Calculated properties

Task: estimate the r2SCAN+rVV10 result for Si(HPO3)2 (P-3).
Answer: cell volume V 111.4 Å³ and number of atoms in the cell 11

Task: estimate the PBEsol result for As1 Hf1 (P6₃/mmc, no. 194).
Answer: cell volume V 78.64 Å³ and number of formula units Z 2

Q: What does PET-OMAD-S+D3(BJ) (machine-learned potential) give for InGaAlP3 (C2221)?
A: The cell volume V (Z = 4) is 510.0 Å³.

Task: estimate the PBEsol result for Ca1 Ge1 Pd1 Ru1 Si1 (C222₁, no. 20).
Answer: cell volume V (20 atoms) 343.5 Å³

Q: What does r2SCAN+rVV10 give for As2 Ba4 Cl1 (R-3m, no. 166)?
A: The cell volume V (hexagonal axes, Z = 3) is 906.1 Å³.

Task: estimate the r2SCAN result for Bi1 Cu1 Te2 (Pnma, no. 62).
Answer: cell volume V 487.2 Å³, number of atoms in the cell 16 and volume per atom 30.45 Å³

Q: What does r2SCAN+rVV10 give for Ce1 Rb2 Sr1 Te4 (P2/m, no. 10)?
A: The cell volume V (Z = 1) is 318.6 Å³.

Task: estimate the PBEsol result for TaNbC2 (P4/mmm).
Answer: cell volume V (4 atoms) 43.92 Å³

Q: What does PBE give for HoTm3O6 (R-3)?
A: The cell volume V (hexagonal axes, 60 atoms) is 873.0 Å³ and the volume per atom is 14.55 Å³.

Q: What does revPBE give for mercury(II) sulfate (HgSO₄) (Pmn2₁, no. 31) (remark: it relaxed far from the starting structure)?
A: The cell volume V is 222.8 Å³ and the number of formula units Z is 2.

Task: estimate the PBEsol result for Al4Se3S2 (C2/m).
Answer: cell volume V 347.3 Å³ and number of formula units Z 2

Task: estimate the r2SCAN+rVV10 result for Br4 Gd4 Re1 (P4/ncc, no. 130).
Answer: cell volume V (Z = 4) 1055 Å³ and volume per atom 29.30 Å³

Q: What does r2SCAN+D3(BJ) give for cuprous telluride (Cu₂Te) (Cmcm, no. 63)?
A: The cell volume V (Z = 4) is 229.6 Å³.

Task: estimate the PBE result for niobium(III) fluoride (NbF₃) (Pm-3m, no. 221).
Answer: cell volume V 71.92 Å³ and number of formula units Z 1

Task: estimate the r2SCAN result for O4 Sn1 Sr3 (R3m, no. 160).
Answer: cell volume V (hexagonal axes, 24 atoms) 413.8 Å³

Task: estimate the HSEsol result for ferroelectric lithium metatantalate (R3c, no. 161).
Answer: cell volume V (hexagonal axes, 30 atoms) 308.7 Å³

Task: estimate the PBE result for B2 HfRu (Pm-3m).
Answer: cell volume V 34.24 Å³ and number of formula units Z 1

Q: What does r2SCAN give for Ag1 Ba4 (I4/m, no. 87)?
A: The cell volume V (10 atoms) is 519.0 Å³.

Task: estimate the r2SCAN result for Ge1 Ni6 Ti1 (P4/mmm, no. 123).
Answer: cell volume V (8 atoms) 89.60 Å³

Task: estimate the MS-B86bl result for Mg4RhAg (P4/mmm).
Answer: cell volume V 110.2 Å³ and number of atoms in the cell 6

Q: What does PBEsol give for C1 N3 Sc4 (Pm-3m, no. 221)?
A: The cell volume V (8 atoms) is 91.92 Å³ and the volume per atom is 11.49 Å³.

Task: estimate the r2SCAN+rVV10 result for In1 O1 W1 (P-3, no. 147).
Answer: cell volume V (72 atoms) 1194 Å³

Task: estimate the PET-OMAD-S (machine-learned potential) result for Al4 As2 P1 Sb1 (R3m, no. 160).
Answer: cell volume V (hexagonal axes) 567.5 Å³ and number of formula units Z 3

Task: estimate the BEEF-vdW result for Si3As4 (P63/m).
Answer: cell volume V (14 atoms) 360.9 Å³

Task: estimate the HISS result for N1 Sn1 Zr3 (Cmcm, no. 63).
Answer: cell volume V (20 atoms) 360.8 Å³

Q: What does LDA give for Al2 Ge2 S3 Se2 (P3m1, no. 156)?
A: The cell volume V is 172.9 Å³, the number of formula units Z is 1 and the volume per atom is 19.21 Å³.

Task: estimate the r2SCAN result for Co1 Hf2 Ni9 (P4/mmm, no. 123).
Answer: cell volume V (12 atoms) 143.8 Å³

Q: What does r2SCAN give for Cr2MnAl (P4mm)?
A: The cell volume V (Z = 1) is 53.44 Å³.

Q: What does SevenNet-0 (machine-learned potential) give for lead zirconium oxide (PbZrO₃) (Pbam, no. 55)?
A: The cell volume V (40 atoms) is 596.9 Å³.

Task: estimate the PBE result for aluminium phosphide (AlP) (R-3m, no. 166).
Answer: cell volume V (hexagonal axes, Z = 6) 258.4 Å³ and volume per atom 21.53 Å³

Task: estimate the PET-MAD-S 1.6 (machine-learned potential) result for As2 Ba2 Bi2 Ca1 Cd2 Mg1 (Cm, no. 8).
Answer: cell volume V 611.8 Å³, number of atoms in the cell 20 and volume per atom 30.59 Å³

Q: What does r2SCAN give for Bi1 H3 O12 S3 (P6₃, no. 173)?
A: The cell volume V is 445.0 Å³ and the number of atoms in the cell is 38.